Computed values

r2SCAN+rVV10 gives the (101) face of NbIBr3 [Immm] a surface energy per unit area of 0.2 J/m^2. r2SCAN+rVV10 with HSE06 band edges gives a zinc vacancy defect in CdZnSe2 [P-4m2] (remark: further charges may be stable) a luminescence band width at 300 K for capture of an electron by the defect with charge -1 of 0.34 eV.